Task: estimate the r2SCAN+rVV10 with HSE06 band edges result for Pna21 CdP2(100) on P63mc BeO(10-10).
Answer: barrier height for holes going from CdP2 to BeO 3.58 eV and barrier height for electrons going from BeO to CdP2 -3.90 eV

Task: estimate the r2SCAN+rVV10 with HSE06 band edges result for a film of germanium selenide (100) on tellurium dioxide (100).
Answer: barrier height for holes going from GeSe to TeO2 2.35 eV and barrier height for electrons going from TeO2 to GeSe -0.44 eV

Q: What does r2SCAN+rVV10 with HSE06 band edges give for a film of scandium oxysulfide (0001) on Ca2Pt3O8(0001)?
A: The barrier height for holes going from Sc2O2S to Ca2Pt3O8 is -0.76 eV and the barrier height for electrons going from Ca2Pt3O8 to Sc2O2S is -0.48 eV.

Task: estimate the r2SCAN+rVV10 with HSE06 band edges result for R-3m Sr3P2O8(0001) on Fm-3m ZrO2(111).
Answer: barrier height for holes going from Sr3P2O8 to ZrO2 2.32 eV and barrier height for electrons going from ZrO2 to Sr3P2O8 4.86 eV